Computed values

1. Cu2FeF6 in P21/c: r2SCAN+U shear modulus 24.4 GPa, Young's modulus 63.5 GPa, Poisson ratio 0.30, density 4.46 g/cm³, hydrostatic bulk modulus 45.1 GPa, universal anisotropy index 1.2